Calculated properties

BaLaAsO (Pmc21) by r2SCAN+rVV10 => electron effective mass for density of states calculations 0.39 m_e, effective density of states in the conduction band at 300 K 6e+18 per cm³, energy distance from the lowest conduction band to the next 0.85 eV, hole effective mass 0.37 m_e, DOS effective mass m*$_{DOS}$ (holes) 1.0 m_e, N$_{v}$ at 300 K 2.7e+19 per cm³